| Crystal | Space group | Method | Density of states within about 0.2 eV of the Fermi level [states/eV per atom] |
|---|---|---|---|
| Cu2V2Se3S3 | Pm, #6 | vdW-DF3-opt2 | 0.586 |
| LaRhAs | P63/mmc, #194 | DFT-LDA | 0.989 |